Crystal & Symmetry & System & Functional & Seebeck coefficient at 600 K (doping 1e+18 per cm³) [μV/K] & Seebeck coefficient at 600 K (doping 1e+19 per cm³) [μV/K] & Seebeck coefficient at 600 K (doping 1e+20 per cm³) [μV/K] & Seebeck coefficient at 600 K (doping 1e+21 per cm³) [μV/K] \\
\hline
tetragonal ordered Hf0.25Zr0.75O2 & I-42m & negative charge carriers (e⁻) & HSE06 + SOC & -588 & -391 & -206 & -108 \\